First-principles data

With HSE06 + SOC, we obtain for the interface of GaN with In0.25Al0.6875Ga0.0625N (substrate: GaN(0001)) a computed bandgap of GaN of 3.223 eV and a computed bandgap of In0.25Al0.6875Ga0.0625N of 3.495 eV.
Calculations on the Ni-Pd-Au compound Ni7Pd3Au2 in P-1 with r2SCAN (remark: the magnetic order is undecided) yield a magnetic moment per atom of 0.49 μB per atom.
With r2SCAN, we obtain for the Ba-Pt-Zn compound Ba2Pt2Zn in Immm an atomic volume of 26.0 Å^3/atom.
Calculations on Ba2AlTiTe5 in Cmc21 with r²SCAN+rVV10 yield a μ_0M_s of 0.038 T.
With r2SCAN, we obtain for the (001) surface plane of Fe-Ir compound Fe3Ir in P4/mmm (outermost layer FeIr, subsurface 2 Fe and, on the other side, outermost layer 2 Fe, subsurface FeIr) a mean surface excess energy per unit area of 2.88 J/m² and a tensile surface stress averaged over both faces and all in-plane directions of 2.5 N/m.
With r²SCAN + SOC, we obtain for ZnGaSnSb3 in Imm2 (remark: The undoped crystal's own electrons and holes change the coefficient by 10 μV/K or more up to 10¹⁹ per cm³ at 300 K, up to 10²⁰ at 600 K and up to 10²⁰ at 900 K, and the second set's often at heavier doping and lower temperature too. Those values, of which some even have their sign reversed, hang on the gap, and on giving electrons and holes the same relaxation time. r2SCAN can close a real gap) a thermoelectric power of the undoped crystal parallel to the c axis at room temperature of -34 μV K⁻¹, a thermoelectric power of the undoped crystal parallel to the c axis at 600 K of -76 μV K⁻¹ and a thermoelectric power of the undoped crystal parallel to the c axis at 900 K of -70 μV K⁻¹.
With r2SCAN, we obtain for Rb2TbHoO4 (rubidium terbium holmium oxide) in P2/m a Ho–O nearest-neighbor distance of 2.30 Å, a Tb–O nearest-neighbor distance of 2.32 Å and a Rb–O nearest-neighbor distance of 2.90 Å.
With r2SCAN, we obtain for Ni7SnSb2 (nickel tin antimonide) in I4/mmm a principal EFG component V_zz at the Sn site of -2.81 ×10²¹ V/m², a η_Q(Sn) of 0.00, a principal EFG component V_zz at the Sb site of -8.29 ×10²¹ V/m², a η_Q(Sb) of 0.00, an absolute value of eQV_zz/h at the antimony nucleus of 109 MHz and a highest ν_NQR(Sb) of 32.6 MHz.
Calculations on CaGa2O4 (calcium gallate) in Cmcm with TASK yield a computed E_g (direct) of 4.298 eV.
With r2SCAN, we obtain for the La-Ag-Zn compound La2Ag6Zn3 in P-62m a width of the photon-energy range with hyperbolic dispersion of 0.00 eV and a mean imaginary part of the interband dielectric function from 800 to 2500 nm of 46.
Calculations on CsMoH2Br8 in P-1 with r²SCAN+U+rVV10 yield a distance to the convex hull of 66 meV per atom and a ρ of 4.25 g/cm³.
With PBEsol, we obtain for the W-Rh-Co compound WRh2Co in Ama2 a lowest optical phonon frequency at Γ (imaginary shown as negative) of 100.4 cm^-1.
Calculations on the (021) surface plane of Ba2YGaTe5 (barium yttrium gallium telluride) in Cmc21 (outermost layer a half layer of Te, subsurface Te and Ba2Te and, on the other side, outermost layer a half layer of Te, subsurface Te and Ba) with r²SCAN+rVV10 yield a mean surface excess energy per unit area of 0.71 J/m² and a tensile surface stress averaged over both faces and all in-plane directions of 0.0 N/m.
With r2SCAN, we obtain for KCuAlF6 (potassium copper aluminum fluoride) in Pnma an electron DOS effective mass of 9.8 m_e, a N_c at room temperature of 7.7e+20 per cm³, an energy of the next same-spin conduction band above the lowest conduction band of 0.00 eV, a hole effective mass m_p* of 32 m_e, a hole DOS effective mass of 18 m_e and a N_v at room temperature of 1.9e+21 per cm³.
With RPA+ on r²SCAN's orbitals, we obtain for Si_i migration in zinc blende boron nitride (q = 0) (remark: At the highest saddle the closed shell isn't the lowest electronic state; r2SCAN's gap at that k-point is only 0.39 eV in one structure, and the RPA is unsure at small gaps; this method missed its lab check) an E_m (3D) of 5.95 eV.
Calculations on LiTlCe2S4 (lithium thallium cerium sulfide) in Cmcm with r²SCAN+rVV10 yield a b-axis hole effective mass of 29 m_e.